Calculated properties

Within PBEsol, BaTaNO2 [P4mm] is found to have a cell volume V (5 atoms) of 69.41 Å³. Within PBEsol, Mg4Nb2O9 [P6_3/m] is found to have a unit-cell volume of 331.6 Å³ and a number of formula units Z of 2. Within PBEsol, Zn2PtO4 [Cmmm] is found to have a conventional cell volume of 159.9 Å³ and a number of atoms in the cell of 14. Within r²SCAN, Rb3HfF7 [Cm] is found to have a conventional cell volume of 435.8 Å³ and a number of atoms in the cell of 22. Within r2SCAN+U, CsFeSiO4 [F-43m] is found to have a unit-cell volume of 518.0 Å³ and a number of formula units Z of 4. CaZrV2O8 [I-4m2] was studied in r2SCAN+D3(BJ), where its unit-cell volume (24 atoms) equals 299.4 Å³. Ag2ZnSiH8 [P3m1] was studied in PBE, where its cell volume (12 atoms) equals 177.8 Å³. Ga5PAs2Sb2 [Imm2] was studied in r²SCAN, where its cell volume equals 490.8 Å³, its number of formula units Z equals 2 and its volume per atom equals 24.54 Å³. Within HSE06, chromium disilicide [P6_422] is found to have a cell volume V (Z = 3) of 102.9 Å³. Within r2SCAN+rVV10, PdAuBi4 [I4/mcm] is found to have a conventional cell volume of 610.6 Å³ and a number of formula units Z of 4. ErPdSb [F-43m] was studied in PBEsol, where its unit-cell volume (Z = 4) equals 276.1 Å³ and its volume per atom equals 23.01 Å³. Nb2Sn3S2Se8 [P3m1] was studied in rev-vdW-DF2, where its unit cell volume equals 358.0 Å³, its number of formula units Z equals 1 and its volume per atom equals 23.87 Å³. Within PBEsol, PdNiGe [P4/nmm] is found to have a unit cell volume (Z = 2) of 79.73 Å³. zinc-blende indium phosphide [F-43m] was studied in LAK, where its unit-cell volume equals 213.5 Å³ and its number of formula units Z equals 4. Within r²SCAN, LiCuBe6Al [R3m] is found to have a volume of the unit cell (hexagonal axes) of 515.7 Å³ and a number of atoms in the cell of 54. IrCu [P-6m2] was studied in PET-MAD-S 1.6 (machine-learned potential), where its conventional cell volume equals 26.38 Å³, its number of atoms in the cell equals 2 and its volume per atom equals 13.19 Å³. Within PBEsol, SrMgAgSi2 [I-4m2] is found to have a cell volume of 204.4 Å³, a number of atoms in the cell of 10 and a volume per atom of 20.44 Å³. Nb2Os [P-3m1] was studied in SCAN+rVV10, where its cell volume V equals 97.12 Å³ and its number of formula units Z equals 2. niobium nitride [Fm-3m] was studied in PBEsol, where its unit cell volume (8 atoms) equals 83.54 Å³ and its volume per atom equals 10.44 Å³. Within MACE-MPA-0 (machine-learned potential), ZrSi3O8 [Fmm2] is found to have a unit-cell volume (48 atoms) of 1010 Å³. PtNiRu2 [C2/m] was studied in PET-OMat-S (machine-learned potential), where its cell volume V (Z = 2) equals 108.5 Å³. AlB2-type tungsten diboride was studied in PBEsol, where its unit cell volume equals 26.08 Å³, its number of atoms in the cell equals 3 and its volume per atom equals 8.693 Å³. Sr3ZnSb2O9 [P-3m1] was studied in HSE06, where its unit cell volume (15 atoms) equals 193.1 Å³. BeSeO4 [I-4] was studied in MACE-MPA-0 (machine-learned potential), where its volume of the unit cell (Z = 2) equals 163.5 Å³. Within r²SCAN, Mn5Sn7 [I4mm] is found to have a unit cell volume of 509.8 Å³, a number of atoms in the cell of 24 and a volume per atom of 21.24 Å³. Within PBEsol, Sr2AgBi [Fm-3m] is found to have a conventional cell volume of 497.7 Å³, a number of formula units Z of 4 and a volume per atom of 31.11 Å³. Ta5Au3 [P4/mmm] was studied in rev-vdW-DF2, where its unit cell volume equals 140.0 Å³ and its number of formula units Z equals 1. Within PBE+D3(BJ), rhombohedral antimony triselenide is found to have a unit cell volume (hexagonal axes) of 393.4 Å³, a number of formula units Z of 3 and a volume per atom of 26.23 Å³. Within r2SCAN+rVV10, niobium triselenide [P2_1/m] is found to have a unit-cell volume of 170.9 Å³, a number of formula units Z of 2 and a volume per atom of 21.36 Å³. Nb4MnSi [P4/mcc] was studied in PBE, where its cell volume (12 atoms) equals 198.4 Å³ and its volume per atom equals 16.53 Å³. Within r²SCAN, Ni3AuH [Pm-3m] is found to have a unit cell volume of 50.85 Å³ and a number of atoms in the cell of 5. NdZnAsO [P4/nmm] was studied in r²SCAN, where its unit cell volume equals 147.3 Å³, its number of formula units Z equals 2 and its volume per atom equals 18.41 Å³.